Simulation summary

La₂Ir₂Al (space group Cmce); r2SCAN; unscreened plasma energy of free electrons 3.27 eV; least unscreened plasma energy over polarisations 2.73 eV; lowest plasmon 12.92 eV; sunlight absorbed by an opaque piece 45 %; daylight through a 10 nm film 24 %; width of hyperbolic range 0.00 eV
KLi₂SbS₄ (space group I-42m); r2SCAN shifted to the HSE06 gap; onset of direct absorption at 1 per μm 3.77 eV; computed onset above band gap 0.48 eV; onset of direct absorption at 10 per μm 3.94 eV; direct absorption at 589 nm 0.00 per μm; efficiency of an ideal solar cell 0.5 μm thick by direct absorption 0.5 %
CaMgRu₂Ge₂ (space group P4mm); r2SCAN; electrons per atom (filled shells, Ru 4d) 7.7; band centre from the Fermi level (filled shells, Ru 4d) -2.07 eV; electrons per atom (filled shells, Ge 4s) 1.5; band centre from the Fermi level (filled shells, Ge 4s) -8.90 eV; electrons per atom (filled shells, Ge 4p) 3.2; band centre from the Fermi level (filled shells, Ge 4p) -3.05 eV
Al(001) in contact with MgO(001) (rock salt structure); r2SCAN+rVV10 with HSE06 band edges; electron barrier 3.59 eV
FrRb(O₂)₂ (space group C2/m); r2SCAN; magnetisation 0.17 T
Ge₅Se₆ (space group C2/m); r2SCAN; resistivity times mean free path along worst axis 31.7 ×10⁻¹⁶ Ω m²
RuGe₃O₈ (space group Immm); SevenNet-l3i5 (machine-learned potential); volume 10.1 Å³/atom
NiGeO₃ (space group C2/m), temperature: 300; Boltzmann equation in the hybrid HSE06 (remark: without scattering by spins); mean lattice thermal conductivity at 300 K by the Boltzmann equation in HSE06 21.12 W/(m K); lattice thermal conductivity in HSE06 at 300 K in the worst direction 10.06 W/(m K); ratio of the lattice thermal conductivity in HSE06 at 300 K in the best direction to that in the worst 3.2
Zn0.25Cd0.75Se/Cd0.625Mg0.375Se on Zn0.25Cd0.75Se(001); HSE06+SOC; electron barrier from the first layer into the second 0.289 eV; hole barrier from the first layer into the second 0.257 eV; computed first layer's gap 1.54 eV; computed second layer's gap 2.08 eV
ScZnAu₄ (space group Cmmm); PBEsol; volume 17.0 Å³/atom
LaZn₉Ga₃ (space group C2/m); r2SCAN; reflectance (450 nm) 73 %; reflectance (550 nm) 76 %; reflectance (633 nm) 75 %; reflectance (650 nm) 75 %
Sr5Ge4 (space group C2/m); r2SCAN; states at the Fermi level per eV per atom of its element (Sr 4d) 0.28; states at the Fermi level per eV per atom of its element (Ge 4s) 0.020; states at the Fermi level per eV per atom of its element (Ge 4p) 0.17
LaCo4Ga6 (space group P-6m2); r2SCAN; states at the Fermi level per eV per atom of its element (La 5d) 0.46; states at the Fermi level per eV per atom of its element (La 4f) 0.11; states at the Fermi level per eV per atom of its element (Co 3d) 1.00; states at the Fermi level per eV per atom of its element (Ga 4s) 0.045; states at the Fermi level per eV per atom of its element (Ga 4p) 0.26
Fe₃V₂P₆O₂₄Te (space group P1); r2SCAN+U; mean Bader basin volume (Fe) 7.6 Å³; mean Bader basin volume (V) 10.2 Å³; mean Bader basin volume (P) 2.8 Å³; mean Bader basin volume (O) 14.9 Å³; mean Bader basin volume (Te) 14.6 Å³
MoRh₂ (space group Pnma); r2SCAN; plasma frequency 3.83 eV; rms Fermi velocity 3.43 ×10⁵ m/s; resistivity times mean free path 13.4 ×10⁻¹⁶ Ω m²; lowest plasma frequency 3.36 eV; highest plasma frequency 4.51 eV; resistivity times mean free path along best axis 10.7 ×10⁻¹⁶ Ω m²
lanthanum orthotellurate (space group P2₁2₁2₁), 300 K; r2SCAN; cubic forces at classical thermal displacements percent of harmonic 14; four phonon percent of heat carrying phonons scattering 4; tunnelling percent of conductivity 10
marcasite iron(II) disulfide (space group Pnnm); r2SCAN shifted to the HSE06 gap; refractive index at long wavelengths 3.42; electronic permittivity 11.7; refractive index at 589 nm 3.77; birefringence at long wavelengths 0.282; birefringence at 589 nm 0.358; onset of direct absorption at 1 per μm 2.91 eV; vs expt.: FeS2 (Pa-3): refractive index = 2.6 (at 550 nm), electronic permittivity = 21.32 (infrared reflectivity oscillator fit)
SrCuAl (space group P4/nmm); r2SCAN; volume 24.6 Å³/atom
palladium ditelluride (space group P-3m1), uniaxial [11-20] strain of +2%; PBEsol; lowest optical phonon at the zone centre (negative if imaginary) 73.23 cm⁻¹
PtO₂N₂ (space group R-3m), substitutional C impurity at the O site (C_O); r2SCAN+rVV10 with HSE06 band edges (remark: further charges may be stable); transition level above valence band (0/-1) 2.34 eV; transition level below conduction band (0/-1) 1.01 eV
WRuCu2 (space group Cmcm); HSE06; energy of formation 0.27 eV/atom
PdPt₅Ag₂ (space group Immm), uniaxial [001] strain of +0.8%; HISS; volume 15.5 Å³/atom
Cs₃CaCu₂F₉ (space group C2); r2SCAN+U; energy above hull 24 meV/atom; density 4.92 g/cm³
chromium orthovanadate (space group Cmmm); r2SCAN; energy of formation -2.43 eV/atom